HfRuSn in P-62m by r2SCAN meta-GGA → colour CIELAB (L*) 77, colour CIELAB (a*) -2, colour CIELAB (b*) 1, colour CIELAB (C*) 3
WAl12 in Im-3 by DFT (PBEsol) (remark: doubtful) → density of states within about 0.4 eV of the Fermi level 0.322 states/eV per atom
Ag$_2$CdGeS$_4$ (100) in Pna2$_1$ by r2SCAN meta-GGA → surface energy 0.28 J/m²
SrSc4Pd5 in P4/mmm by r2SCAN meta-GGA → elastic constant (C11) 143 GPa, elastic constant (C12) 75.7 GPa, elastic constant (C13) 64.7 GPa, elastic constant (C33) 171 GPa, elastic constant (C44) 30.8 GPa, elastic constant (C66) 41.0 GPa
Ir$_6$Ga$_2$B in Fm-3m by r2SCAN+rVV10 → density 17.73 g/cm³, energy above competing phases 103 meV/atom, cohesive energy 6.60 eV/atom, states at Fermi level 0.57 per eV per atom
anti-K2NiF4-type Ca$_4$Sb$_2$O, F at the O position (F$_\text{O}$), at the chemical potential limit most favorable to the defect by r2SCAN+rVV10 with HSE06 band edges (remark: further charges may be stable) → formation energy with Fermi level at valence band top (charge +1) -1.06 eV
HfZrTiNi$_3$PdAs$_4$ in Pm by r2SCAN meta-GGA → nearest neighbours (Ni–As) 2.33 Å, nearest neighbours (Pd–As) 2.47 Å, nearest neighbours (Zr–As) 2.60 Å, nearest neighbours (Ti–As) 2.65 Å, nearest neighbours (Hf–As) 2.68 Å
HfTi$_4$Bi in C2/m by r2SCAN+SOC → magnetic anisotropy constant 0.38 MJ/m³, magnetic anisotropy energy 0.069 meV per magnetic atom
Ca$_2$Zn$_3$In in Cm by r2SCAN meta-GGA → states at the Fermi level per eV per atom of its element (Ca 3d) 0.50, states at the Fermi level per eV per atom of its element (Zn 3d) 0.006, states at the Fermi level per eV per atom of its element (In 5s) 0.027, states at the Fermi level per eV per atom of its element (In 5p) 0.47
a-Zn$_{0.42}$Zr$_{0.3}$In$_{0.28}$O$_x$ by r2SCAN+rVV10 (remark: a learned potential made the glass) → harmonic heat capacity (100 K) 0.195 J/(g K), harmonic heat capacity (150 K) 0.286 J/(g K), harmonic heat capacity (200 K) 0.354 J/(g K), harmonic heat capacity (250 K) 0.403 J/(g K), harmonic heat capacity (300 K) 0.437 J/(g K), harmonic heat capacity (400 K) 0.480 J/(g K)
tetragonal Ba$_2$YCu$_3$O$_6$ in P4/mmm by r2SCAN meta-GGA → elastic constant (C11) 236 GPa, elastic constant (C12) 111 GPa, elastic constant (C13) 53.5 GPa, elastic constant (C33) 121 GPa, elastic constant (C44) 27.3 GPa, elastic constant (C66) 87.1 GPa
SrAlGeF in P4/nmm, electrons by r2SCAN+SOC (remark: The undoped crystal's own electrons and holes change the coefficient by 10 μV/K or more up to 10²⁰ per cm³ at 300 K, up to 10²⁰ at 600 K and up to 10²⁰ at 900 K, and the second set's often at heavier doping and lower temperature too. Those values, of which some even have their sign reversed, hang on the overlap, and on giving electrons and holes the same relaxation time. r2SCAN can close a real gap. HSE06 gives these bands no gap) → highest power factor over relaxation time (300 K) 5.5 ×10¹⁰ W/(m K² s), highest power factor over relaxation time (600 K) 19 ×10¹⁰ W/(m K² s), highest power factor over relaxation time (900 K) 35 ×10¹⁰ W/(m K² s)
Pd$_4$InSb in Pnma by r2SCAN meta-GGA → mean Bader charge (Pd) -0.31 e, mean Bader charge (In) 0.67 e, mean Bader charge (Sb) 0.57 e
Sr2MnAlS5 in P1, #1 by r2SCAN meta-GGA → magnetic moment 0.00 μB per atom
TlInP$_2$Se$_6$ in P-1 by r2SCAN meta-GGA → formation energy -0.38 eV per atom
a-Si-Al-Zr-O-N (cation ratio Si:Al:Zr = 59:32:9, N/(N+O) = 0.32) by r2SCAN with HSE06's shift (remark: a learned potential made the glass) → calculated Tauc gap 3.946 eV, refractive index at 633 nm 1.778